crystal & symmetry & method & energy of formation [eV/atom] & measured \\
\hline
monoclinic Y$_{5}$Ru & C2/m & r2SCAN meta-GGA & -0.12 & - \\
monoclinic Ga$_{4}$AlInAs$_{2}$Sb$_{4}$ & C2 & HSE06 hybrid DFT & -0.30 & - \\
hexagonal Laves phase ZrOs$_{2}$ & - & r2SCAN meta-GGA & -0.43 & - \\
monoclinic Ti$_{8}$In$_{2}$Sb & C2/m & r2SCAN meta-GGA & -0.26 & - \\
monoclinic CoFePdNi & P2/m & SevenNet-0 (machine-learned potential) & 0.06 & - \\
hexagonal MnGaO$_{3}$ & P6$_{3}$/mmc & DFT (PBEsol) & -1.73 & - \\
monoclinic Mo$_{2}$Rh$_{6}$Pt & C2/m & r2SCAN meta-GGA & -0.20 & - \\
rhombohedral Ga$_{2}$In$_{2}$AsSb$_{3}$ & R3m & HSE06 hybrid DFT & -0.21 & - \\
monoclinic Sr$_{2}$MgPuO$_{6}$ & P2$_{1}$/c & r²SCAN+U & -3.05 & - \\
cubic Li$_{2}$CrO$_{4}$ (lithium chromate) & Fd-3m & r2SCAN meta-GGA & -2.12 & Li2CrO4 (R-3): formation enthalpy -331.9 kcal/mol (298 K) \\
trigonal Cs$_{3}$Cu$_{2}$CdBr$_{9}$ & P-3m1 & r²SCAN+rVV10 & -1.21 & - \\
orthorhombic HfRuPtCu & Pmmm & r2SCAN meta-GGA & -0.60 & - \\